| Compound | Space group | Case | Theory | Electron work function [eV] |
|---|---|---|---|---|
| triclinic Nb3S5(1 0 -1) slab | P1 | terminated by a half-occupied layer of Nb, with 5 S beneath | r2SCAN | 4.09 |
| InGeTe2 | R-3m | (10-17) surface | r2SCAN | 4.44 |
| ZrCu5 | F-43m | (100) surface | r2SCAN | 4.62 |
| orthorhombic AuTaTe5(0 4 1) slab | Cmcm | terminated by Te (out of TaTe), with Te, Te, Te, Ta (out of TaTe), AuTe (out of AuTe2) and TaTe beneath | r²SCAN+rVV10 | 4.82 |
| TaNb2Si2 | P4/mbm | (201) surface | r2SCAN | 4.52 |
| L12 Cu3Al(1 0 0) slab | Pm-3m | terminated by 2 Cu, with CuAl beneath | r2SCAN | 4.37 |
| trigonal Li3Cu4Al2(0001) slab | P-3m1 | - | r2SCAN | 2.66 |
| tetragonal Cu3In3SiSe8(1 0 2) slab | P-4 | Se-terminated, with Cu and In2Se3 beneath | r²SCAN+rVV10 | 5.11 |
| orthorhombic Sc3CuSi2(1 0 1) slab | Pnma | - | r2SCAN | 2.91 |
| C14 ErMg2(10-10) slab | - | Er2Mg-terminated, with 2 Mg beneath | r2SCAN | 3.46 |
| Mg4GaSn | - | (101) film, about 11 Å thick ({111} on the underlying cubic axes) | HSE06 | 3.74 |
| rhombohedral ZnGeAsP(01-12) slab | R3m | AsP-terminated, with Ge beneath | r2SCAN | 5.77 |
| rhombohedral Mn2Co3Ge(0001) slab | R-3m | - | r2SCAN | 4.16 |
| monoclinic Sc6Cu2O(1 1 0) slab | P2_1/c | - | r²SCAN+rVV10 | 3.30 |
| hexagonal HoCo3Cu2(10-10) slab | P6/mmm | HoCo-terminated, with Cu beneath | r2SCAN | 3.47 |
| rhombohedral Hf4NbC5(10-11) slab | R-3m | Hf-terminated, with C, Hf, C and Hf beneath | r2SCAN | 4.08 |